Simulation summary

Within r2SCAN, Ca2Rh5AlP2 (space group P4/mbm) is found to have an energy of formation of -0.90 eV/atom.

InMg2C (space group C2/m) was studied in r2SCAN, where its energy of formation equals -0.01 eV/atom.

Within r2SCAN, lithium niobite (space group R3m) is found to have an energy of formation of -2.58 eV/atom.

Within r2SCAN, Zn8Pt2Ni (space group Immm) is found to have an energy of formation of -0.34 eV/atom.

Within r2SCAN+rVV10, Mg2La2Te5 (space group P-4m2) is found to have an energy of formation of -1.48 eV/atom.

Within r2SCAN, AuMg4Ba2Ge3 (space group P-4m2) is found to have an energy of formation of -0.56 eV/atom.

Within LDA, CaNaP (space group P4/nmm) (remark: doubtful: it includes the strain energy of another functional's geometry) is found to have an energy of formation of -0.84 eV/atom.

Within r2SCAN, Cu5Rh5La2 (space group Pmmm) is found to have an energy of formation of -0.36 eV/atom.